Computed values

r²SCAN gives Al2Zn5Ca [Immm, #71] a conventional cell volume (Z = 2) of 284.2 Å³.
r²SCAN predicts that TaLaO4 [I41/a, #88] has a conventional cell volume of 339.2 Å³ and a number of formula units Z of 4.
PBEsol predicts that KHSe3 [P-1, #2] has a conventional cell volume (Z = 2) of 254.8 Å³.
PBEsol predicts that GaCo3Mn2 [Cmmm, #65] has a conventional cell volume (Z = 2) of 134.0 Å³.